Computed values

r²SCAN+rVV10 predicts that PtBa₂SbN (P4/mmm, #123) has an energy above hull (E_hull) of 73 meV/atom, a cohesive energy Ec of 4.57 eV atom⁻¹, a density of states at the Fermi level of 0.26 per eV per atom, a γ_band of 3.00 mJ/(mol K²), a crystal density of 7.35 g cm⁻³ and a formation energy per atom including spin-orbit coupling of -0.931 eV atom⁻¹. r²SCAN+rVV10 predicts that La2GeS (I41/amd) has an energy above hull (E_hull) of 0.0 meV/atom, a cohesive energy Ec of 5.66 eV atom⁻¹, a density of states at the Fermi level of 0.21 per eV per atom, a γ_band of 2.00 mJ/(mol K²) and a crystal density of 5.67 g cm⁻³. r2SCAN predicts that Ag14ZnSb (Amm2) has an energy above hull (E_hull) of 39 meV/atom, a cohesive energy Ec of 2.74 eV atom⁻¹, a density of states at the Fermi level of 0.24 per eV per atom, a γ_band of 9.1 mJ/(mol K²), a crystal density of 9.99 g cm⁻³ and a formation energy per atom including spin-orbit coupling of 0.027 eV atom⁻¹. r2SCAN predicts that Ag₂LaF₆ (C2/m, #12) has an energy above hull (E_hull) of 88 meV/atom, a cohesive energy Ec of 4.28 eV atom⁻¹, a density of states at the Fermi level of 0.24 per eV per atom, a γ_band of 5.13 mJ/(mol K²) and a crystal density of 5.83 g cm⁻³. r2SCAN predicts that RhIr2 (Immm) has an energy above hull (E_hull) of 0.0 meV/atom, a cohesive energy Ec of 6.59 eV atom⁻¹, a density of states at the Fermi level of 0.92 per eV per atom, a γ_band of 6.48 mJ/(mol K²), a crystal density of 19.24 g cm⁻³ and a formation energy per atom including spin-orbit coupling of -0.040 eV atom⁻¹. r2SCAN gives Mg3Ru2CuSn3 (P-62m) an energy above hull (E_hull) of 93 meV/atom, a cohesive energy Ec of 3.60 eV atom⁻¹, a density of states at the Fermi level of 0.41 per eV per atom, a γ_band of 8.73 mJ/(mol K²), a crystal density of 7.36 g cm⁻³ and a formation energy per atom including spin-orbit coupling of -0.112 eV atom⁻¹. r2SCAN predicts that Nb₃CTe₃ (P2₁/m, #11) has an energy above hull (E_hull) of 56 meV/atom, a cohesive energy Ec of 5.36 eV atom⁻¹, a density of states at the Fermi level of 0.37 per eV per atom, a γ_band of 6.02 mJ/(mol K²), a crystal density of 7.53 g cm⁻³ and a formation energy per atom including spin-orbit coupling of -0.538 eV atom⁻¹. r2SCAN predicts that Ni₈MnSc₃ (R3m, #160) has an energy above hull (E_hull) of 0.0 meV/atom, a cohesive energy Ec of 4.81 eV atom⁻¹, a density of states at the Fermi level of 0.61 per eV per atom, a γ_band of 17.2 mJ/(mol K²) and a crystal density of 6.99 g cm⁻³.